* monolayer α-In2Se3 (tetrahedral In down) on Re(0001): r²SCAN+rVV10 (remark: the sheet didn't stay whole) ideal work of separation (unrelaxed) 2.744 J/m², equilibrium interlayer distance deq 2.231 angstrom, contact work function 5.231 eV, sheet-induced vacuum level shift 0.064 eV
* NaNbSe2 (P63/mmc): r²SCAN + SOC (remark: The undoped crystal's own electrons and holes change the coefficient by 10 μV/K or more up to 10¹⁸ per cm³ at 600 K and up to 10¹⁹ at 900 K, and the second set's often at heavier doping and lower temperature too. Those values hang on the gap, and on giving electrons and holes the same relaxation time. r2SCAN usually makes a gap too narrow. HSE06 gives these bands a gap of 0.97 eV) thermoelectric power of the undoped crystal at 600 K with density-of-states scattering 368 uV/K, thermoelectric power of the undoped crystal at 900 K with density-of-states scattering 213 uV/K
* amorphous silicon calcium lanthanum oxynitride (Si0.54Ca0.35La0.11O1.22N0.25): r²SCAN+rVV10 (remark: a learned potential made the glass) mass density (ρ) 3.376 g/cm³, Young's modulus 92.064 GPa, average cation coordination number 5.144, average bond distance 2.121 angstrom, formation energy -2.908 eV/atom
* orthorhombic Pr2Tl (Pmmn, No. 59): DFT (r2SCAN) net non-4f magnetic moment 0.97 μB per formula unit, magnetization μ₀M without 4f moments 0.12 T, spin polarization P at EF (%, excl. 4f moments) 28
* Tl2SrV3F12 (C2/m): hybrid DFT (HSE06) computed single-spin-channel band gap 3.66 eV
* monoclinic CsCrP2Se4S3 (C2, No. 5): r²SCAN+rVV10 energy above the ground-state hull 0.0 meV atom⁻¹, cohesive energy 3.51 eV/atom, calculated density 3.74 g/cm³
* monoclinic potassium tetrachloroplumbate(II) (K2PbCl4) (C2/m, No. 12): PET-OMAD-S (machine-learned potential) average volume per atom 30.7 Å³/atom
* I-42d AgInTe2(001) on P-4m2 CdZnTe2(001) [zincblende (100)], fit 4: r²SCAN+rVV10 with HSE06 band edges (remark: not checked against measurements) VBM of AgInTe2 relative to CdZnTe2 0.25 eV, CBM of AgInTe2 relative to CdZnTe2 -0.48 eV
* Hf2Ga5 (P4/mbm): DFT (r2SCAN) ⟨q_Bader⟩(Hf) 1.17 e, ⟨q_Bader⟩(Ga) -0.47 e
* monoclinic Zn2Sn2AsP3 (C2, No. 5): DFT (r2SCAN) lattice contribution to the thermal conductivity at 300 K, maximized over direction (Boltzmann equation, r2SCAN functional) 27.05 W m-1 K-1
* tetragonal Sc4RuIr (P4/mmm, No. 123): DFT (r2SCAN) Drude plasma energy ħΩ_p 3.45 eV, rms electron group velocity at EF 3.73 ×10⁵ m/s, ρλ 17.4 ×10⁻¹⁶ Ω m², ωp,min 2.28 eV, largest principal value of ωp 5.03 eV, best-axis ρλ 9.65 ×10⁻¹⁶ Ω m²
* ScRuRhGe (F-43m): hybrid DFT (HSE06) computed band gap 0.00 eV
* rhombohedral MgWF6 (R-3, No. 148): r²SCAN+U W 5d orbital occupancy per atom 3.3, occupied W 5d band center relative to the valence band maximum -3.95 eV, F 2p orbital occupancy per atom 5.7, occupied F 2p band center relative to the valence band maximum -5.10 eV
* orthorhombic LaAlTe3 (Pnma, No. 62): r²SCAN+rVV10 average volume per atom 30.0 Å³/atom
* rhombohedral Sr3MoO6 (R-3, No. 148): DFT (r2SCAN) electron DOS effective mass 4.0 m0, effective density of states for electrons at T = 300 K 2e+20 per cm³, energy separation to the next conduction band 0.08 eV, effective mass (holes) 5.9 m0, hole density-of-states effective mass 15 m0, 300 K effective density of valence-band states NV 1.4e+21 per cm³
* amorphous Ta62Cu23Ir8Pt7: DFT (r2SCAN) (remark: a learned potential made the glass; some cells are partly ordered; this method failed its lab check) total thermal conductivity κ at 300 K 5.05 W m-1 K-1, charge-carrier thermal conductivity at 300 K 4.53 W m-1 K-1, lattice thermal conductivity at 300 K 0.52 W m-1 K-1